With HSE06 with spin–orbit coupling, we obtain for CB electrons in CaO3Se (space group P2_1/c, #14) a S (900 K, doping 1e+18 cm⁻³) of -726 μV/K, a S (900 K, doping 1e+19 cm⁻³) of -528 μV/K, a S (900 K, doping 1e+20 cm⁻³) of -331 μV/K and a S (900 K, doping 1e+21 cm⁻³) of -148 μV/K. With r2SCAN+rVV10, we obtain for NaTl2PaS4 (space group P2/m) a volume per atom of 26 Å3/atom.